DFT results

compound	symmetry	method	remark	result
β-VO(PO4)	Pnma	r2SCAN+U	-	unit-cell volume 333.2 Å³; number of formula units Z 4
TlGaTi2S6	Pmm2	PET-OMat-S (machine-learned potential)	doubtful: it relaxed to a cell whose proportions differ from the given one's by over 8%	unit-cell volume 276.4 Å³; number of formula units Z 1
SrMg2P2O8	R-3	PBEsol	-	unit cell volume (hexagonal axes) 436.7 Å³; number of atoms in the cell 39; volume per atom 11.20 Å³
AgCd	P-6m2	revPBE	-	volume of the conventional unit cell 40.23 Å³; number of formula units Z 1
C18H16BNO4	Cc	r2SCAN+rVV10	-	unit cell volume 1485 Å³; number of atoms in the cell 160
Tl3CeMn2Se6	C2/m	r2SCAN+rVV10	-	conventional cell volume (Z = 2) 617.5 Å³; volume per atom 25.73 Å³
CsPdSn	P2_1/m	r2SCAN	-	volume of the conventional unit cell 206.5 Å³; number of atoms in the cell 6
W(AsO3)(AsO4)	P2_13	r2SCAN+U	-	unit-cell volume 575.6 Å³; number of atoms in the cell 40; volume per atom 14.39 Å³
SmCo2Ge2	I4/mmm	PBEsol	-	cell volume 158.7 Å³; number of atoms in the cell 10
YZn3P3	P63/mmc	r2SCAN	-	cell volume (14 atoms) 270.5 Å³
AuSeO3	P-1	vdW-DF3-opt2	-	unit cell volume (10 atoms) 155.4 Å³
RhCo2	Fd-3m	BEEF-vdW	-	volume of the unit cell (24 atoms) 297.8 Å³
PrY3Cu8P8	I4mm	PET-OMat-S (machine-learned potential)	-	unit cell volume (Z = 2) 638.1 Å³
Ru2CoNi2Si10	R3m	r2SCAN	-	conventional cell volume (hexagonal axes, 45 atoms) 611.1 Å³
RuGa2	Fddd	r2SCAN	-	unit cell volume (24 atoms) 336.2 Å³
BaPb3Al2Ta2O12	I4mm	SevenNet-0 (machine-learned potential)	-	unit cell volume 509.3 Å³; number of atoms in the cell 40
TiCoBe4	Cmmm	r2SCAN	-	volume of the conventional unit cell 117.6 Å³; number of formula units Z 2
AuCd4	I4/m	LDA	-	volume of the unit cell (10 atoms) 182.2 Å³
Ta3Fe	Pm-3n	r2SCAN	-	unit-cell volume (Z = 2) 129.0 Å³
Hf2Au3Zn	P4mm	OFR2	-	volume of the conventional unit cell (6 atoms) 105.9 Å³
MgNi2Sb	Fm-3m	PBEsol	-	unit cell volume 226.3 Å³; number of formula units Z 4
SnSiGe2	Cm	GFN1-xTB (tight binding)	-	cell volume (24 atoms) 605.1 Å³
ZrScRu2	P4/mmm	PBEsol	-	volume of the conventional unit cell (Z = 1) 65.33 Å³
Zr5RuSb3	P6_3/mcm	r2SCAN	-	cell volume 384.3 Å³; number of atoms in the cell 18
Sc6RhAs2	P-62m	r2SCAN	-	conventional cell volume 181.7 Å³; number of formula units Z 1; volume per atom 20.19 Å³
RbSeO4F	P-1	SevenNet-l3i5 (machine-learned potential)	-	volume of the conventional unit cell (Z = 2) 262.5 Å³; volume per atom 18.75 Å³
Sc2ZrPd	P4/mmm	r2SCAN	-	cell volume (4 atoms) 82.98 Å³
ZnSc2GeN4	I-4	r2SCAN	-	unit cell volume (16 atoms) 205.6 Å³
Zn2SSe	P-4m2	PET-MAD-S 1.6+D3(BJ) (machine-learned potential)	-	cell volume V 83.12 Å³; number of formula units Z 1; volume per atom 20.78 Å³
ZrTiAs	I4/mmm	r2SCAN+rVV10	-	unit cell volume 210.6 Å³; number of formula units Z 4
Co3Pd5	P4/mmm	PBEsol	-	volume of the unit cell 105.2 Å³; number of atoms in the cell 8
alpha-tellurium(IV) oxide	-	HSE06	-	unit cell volume 184.3 Å³; number of atoms in the cell 12; volume per atom 15.36 Å³